DFT results

| Compound | Symmetry | Case | Functional | Remark | Result | observed |
|---|---|---|---|---|---|---|
| monoclinic RhPt3B2 | Pm | - | r²SCAN | - | energy above the convex hull 24 meV/atom; E_coh per atom 6.12 eV/atom; total DOS at the Fermi energy 0.30 per eV per atom; unrenormalized Sommerfeld coefficient γ_0 4.26 mJ/(mol K²); density ρ 15.4 g/cm3; formation energy per atom including spin-orbit coupling -0.276 eV/atom | - |
| cubic ScNi2Pb | Fm-3m | - | PBEsol+DMFT | - | Sommerfeld coefficient γ 6.940 mJ/(mol K²) | - |
| a-Al23.5Mg6.6P5.4Si3.1O61.5 | - | - | r²SCAN+rVV10 | a learned potential made the glass | vibrational entropy at room temperature 1.66 k_B per atom; ZPVE 93.6 meV/atom | - |
| cubic BaCa | Pm-3m | - | r²SCAN | - | average linear CTE at room temperature 15.97 ppm/K; mode-averaged Grüneisen parameter at room temperature 0.695; heat capacity at room temperature under constant pressure 52.06 J/(mol K); S(298.15 K) 111.20 J/(mol K) | - |
| cubic SrLa3Fe | Pm-3m | - | r²SCAN | - | energy above the convex hull 181 meV/atom; E_coh per atom 3.47 eV/atom; total DOS at the Fermi energy 0.61 per eV per atom; unrenormalized Sommerfeld coefficient γ_0 7.25 mJ/(mol K²); density ρ 5.07 g/cm3 | - |
| ScTe | P-6m2 | - | r²SCAN+rVV10 | - | energy above the convex hull 57 meV/atom; E_coh per atom 4.66 eV/atom; total DOS at the Fermi energy 0.32 per eV per atom; unrenormalized Sommerfeld coefficient γ_0 1.52 mJ/(mol K²); density ρ 5.66 g/cm3; formation energy per atom including spin-orbit coupling -1.297 eV/atom | ScTe (hexagonal, P63/mmc): density 5.65 g/cm³ (298 K) |
| orthorhombic Ag6Au5In | Immm | - | r²SCAN | - | energy above the convex hull 12 meV/atom; E_coh per atom 3.16 eV/atom; total DOS at the Fermi energy 0.26 per eV per atom; unrenormalized Sommerfeld coefficient γ_0 7.4 mJ/(mol K²); density ρ 13.66 g/cm3; formation energy per atom including spin-orbit coupling -0.092 eV/atom | - |
| TlBa6I5 | C2/m | - | r²SCAN+rVV10 | - | energy above the convex hull 0.0 meV/atom; E_coh per atom 3.37 eV/atom; total DOS at the Fermi energy 0.42 per eV per atom; unrenormalized Sommerfeld coefficient γ_0 11.8 mJ/(mol K²); density ρ 5.31 g/cm3; formation energy per atom including spin-orbit coupling -1.456 eV/atom | - |
| trigonal La2Y | P-3m1 | - | r²SCAN | - | energy above the convex hull 19 meV/atom; E_coh per atom 3.97 eV/atom; unrenormalized Sommerfeld coefficient γ_0 8.28 mJ/(mol K²); density ρ 5.50 g/cm3 | - |
| tetragonal Ca5Ge3H | I4/mcm | - | r²SCAN | - | C_v(50 K) 65.7 J/(mol K); C_v(100 K) 140.4 J/(mol K); C_v(200 K) 183.6 J/(mol K); C_v(298 K) 198.0 J/(mol K); C_v(600 K) 215.1 J/(mol K); C_v(1000 K) 220.5 J/(mol K) | - |
| L12 TiAl3 | Pm-3m | - | PBEsol+DMFT | - | Sommerfeld coefficient γ 5.832 mJ/(mol K²) | - |
| La2ScAg2 | P4/mbm | - | r²SCAN | - | energy above the convex hull 63 meV/atom; E_coh per atom 3.68 eV/atom; total DOS at the Fermi energy 1.16 per eV per atom; unrenormalized Sommerfeld coefficient γ_0 13.65 mJ/(mol K²); density ρ 6.43 g/cm3 | - |
| ZrCo2Ni4 | - | (101) thin film, about 11 Å thick (on the ordered crystal's own axes) | PBEsol+DMFT | - | Sommerfeld coefficient γ 77.84 mJ/(mol K²) | - |
| trigonal PtB | P-3m1 | - | PET-OMAD-S (machine-learned potential) | - | min. optical phonon freq. at Γ (imag. as negative) 76.67 1/cm; average linear CTE at room temperature 9.208 ppm/K; basal-plane linear expansion coefficient α_⊥ at room temperature 19.00 ppm/K; linear thermal expansion coefficient parallel to the c axis at room temperature -10.38 ppm/K; mode-averaged Grüneisen parameter at room temperature 1.925; heat capacity at room temperature under constant pressure 38.90 J/(mol K) | - |
| monoclinic SrCa3IrO6 | C2 | - | r²SCAN | - | C_v(50 K) 33 J/(mol K); C_v(100 K) 101 J/(mol K); C_v(200 K) 188 J/(mol K); C_v(298 K) 227 J/(mol K); C_v(600 K) 261 J/(mol K); C_v(1000 K) 270 J/(mol K) | - |
| trigonal NiRhBi2 | P-3m1 | - | r²SCAN | - | energy above the convex hull 83 meV/atom; E_coh per atom 3.75 eV/atom; total DOS at the Fermi energy 0.58 per eV per atom; unrenormalized Sommerfeld coefficient γ_0 5.48 mJ/(mol K²); density ρ 11.93 g/cm3; formation energy per atom including spin-orbit coupling -0.017 eV/atom | - |